DFT results

We ran HISS+SOC on orthorhombic LaAg3Al2 in Cmmm, orthorhombic and found that its unit cell volume is 244.0 Å³, its number of formula units Z is 2 and its volume per atom is 20.34 Å³. We ran DFT (r2SCAN) on triclinic WCu3 in P1, triclinic and found that its unit cell volume (80 atoms) is 1015 Å³ and its volume per atom is 12.69 Å³. We ran r2SCAN+rVV10 on Ba8P5Br in I-4 and found that its cell volume V is 935.8 Å³ and its number of atoms in the cell is 28. We ran PET-OMAD-S (machine-learned potential) on CrB-type HfAl and found that its cell volume V (8 atoms) is 148.4 Å³ and its volume per atom is 18.54 Å³. When rhombohedral TlBiTi2O6 in R3m, rhombohedral is calculated with DFT (r2SCAN), the unit-cell volume (hexagonal axes) is 389.7 Å³, the number of formula units Z is 3 and the volume per atom is 12.99 Å³. We ran DFT (r2SCAN) on tetragonal Sr2Cu2CoO2Se2 in I4/mmm, tetragonal and found that its conventional cell volume (18 atoms) is 301.7 Å³. We ran Stillinger-Weber (force field) on orthorhombic Cd6S5Se in Pmm2, orthorhombic and found that its unit cell volume (12 atoms) is 303.5 Å³. When monoclinic Ti5S8 in C2/m, monoclinic is calculated with DFT-PBEsol, the volume of the unit cell is 449.5 Å³, the number of atoms in the cell is 26 and the volume per atom is 17.29 Å³.